When γ′-V$_{2}$O$_{5}$ in #62 is calculated with r2SCAN, the volume of the unit cell (28 atoms) is 385.8 Å³ and the volume per atom is 13.78 Å³.
When SrMnRuAs$_{2}$ in #22 is calculated with PBEsol (remark: not the ground state), the volume of the unit cell is 376.3 Å³ and the number of atoms in the cell is 20.
We ran LDA on MgZnTe2 in R3m and found that its volume of the unit cell (hexagonal axes) is 354.6 Å³, its number of atoms in the cell is 12 and its volume per atom is 29.55 Å³.
When RbReCl$_{6}$ in #148 is calculated with PET-OMat-S (machine-learned potential), the volume of the unit cell (hexagonal axes) is 725.3 Å³ and the number of atoms in the cell is 24.
We ran vdW-DF3-opt2 on CCl2Se4 in Pna21 (remark: doubtful: it relaxed to a cell whose proportions differ from the given one's by over 8%) and found that its volume of the unit cell (Z = 4) is 691.2 Å³ and its volume per atom is 24.69 Å³.
When TiSnSe$_{4}$ in #74 is calculated with r2SCAN, the volume of the unit cell (24 atoms) is 606.4 Å³ and the volume per atom is 25.27 Å³.
We ran PBE on Al6N5As in Cm and found that its volume of the unit cell (Z = 2) is 296.0 Å³.
We ran r2SCAN on NaBiO$_{2}$ in #15 and found that its volume of the unit cell is 248.3 Å³ and its number of formula units Z is 4.
We ran r²SCAN+U+rVV10 on CuMnCl$_{4}$ in #10 and found that its volume of the unit cell (Z = 1) is 129.7 Å³.
When ZrSi5C6 in P3m1 is calculated with PBE, the volume of the unit cell is 137.0 Å³, the number of formula units Z is 1 and the volume per atom is 11.41 Å³.
When Ge$_{11}$Sn in #8 is calculated with SevenNet-0 (machine-learned potential), the volume of the unit cell (Z = 2) is 595.2 Å³.
We ran r²SCAN+rVV10 on Zr$_{2}$OSe$_{3}$ in #72 and found that its volume of the unit cell is 451.2 Å³, its number of formula units Z is 4 and its volume per atom is 18.80 Å³.
We ran MACE-MPA-0+D3(BJ) (machine-learned potential) on WMoS4 in P-6m2 and found that its volume of the unit cell is 107.2 Å³ and its number of formula units Z is 1.
We ran r2SCAN on Ti2Ni2Rh in P4/mbm and found that its volume of the unit cell is 132.6 Å³ and its number of atoms in the cell is 10.
We ran r2SCAN on Nb$_{12}$WMn$_{3}$ in #202 and found that its volume of the unit cell is 1115 Å³, its number of atoms in the cell is 64 and its volume per atom is 17.42 Å³.
We ran PBEsol on URe2 in P63/mmc and found that its volume of the unit cell (12 atoms) is 210.7 Å³.
When Sr$_{2}$MnPtO$_{6}$ in #225 is calculated with r2SCAN, the volume of the unit cell (Z = 4) is 471.2 Å³.
We ran r²SCAN+rVV10 on Li$_{2}$BaSn$_{2}$Te$_{4}$ in #166 and found that its volume of the unit cell (hexagonal axes, Z = 3) is 853.5 Å³.
We ran rev-vdW-DF2 on Zn$_{2}$Mo$_{3}$O$_{8}$ in #186 and found that its volume of the unit cell (Z = 2) is 288.6 Å³ and its volume per atom is 11.10 Å³.
We ran PBE on Mn5HgTe6 in P3m1 and found that its volume of the unit cell (12 atoms) is 396.8 Å³.
We ran r2SCAN on LuTa$_{4}$Re$_{3}$Os$_{2}$ in #123 and found that its volume of the unit cell (Z = 2) is 331.0 Å³.
When PtNi in #12 is calculated with MACE-MPA-0 (machine-learned potential), the volume of the unit cell is 53.57 Å³, the number of formula units Z is 2 and the volume per atom is 13.39 Å³.
When ScVMoO7 in P-1 is calculated with r²SCAN+rVV10, the volume of the unit cell is 302.2 Å³ and the number of formula units Z is 2.
We ran BEEF-vdW on SnO$_{2}$ in #137 and found that its volume of the unit cell is 72.41 Å³ and its number of atoms in the cell is 6.
We ran PBEsol on CrTc$_{2}$C$_{2}$ in #194 and found that its volume of the unit cell is 99.10 Å³ and its number of atoms in the cell is 10.
When Sr$_{2}$ZrS$_{2}$Te$_{2}$ in #139 is calculated with HSE06, the volume of the unit cell is 415.5 Å³, the number of formula units Z is 2 and the volume per atom is 29.68 Å³.
When NaTlSe$_{2}$ in #122 is calculated with PBE, the volume of the unit cell (16 atoms) is 535.2 Å³.
When Bi$_{2}$ScS$_{4}$Cl in #12 is calculated with PBEsol, the volume of the unit cell (16 atoms) is 355.3 Å³.
When AlIn3 in I4/mmm is calculated with PET-OMAD-S (machine-learned potential) (remark: doubtful: it relaxed to a cell whose proportions differ from the given one's by over 8%), the volume of the unit cell (8 atoms) is 188.3 Å³ and the volume per atom is 23.54 Å³.
When Gd$_{4}$IrIn in #216 is calculated with r2SCAN, the volume of the unit cell is 2612 Å³ and the number of formula units Z is 16.
When Ga$_{4}$NPSb$_{2}$ in #160 is calculated with PBEsol, the volume of the unit cell (hexagonal axes) is 523.7 Å³ and the number of atoms in the cell is 24.
We ran LDA on Hg$_{2}$CdSeTe$_{2}$ in #156 and found that its volume of the unit cell (Z = 1) is 187.0 Å³.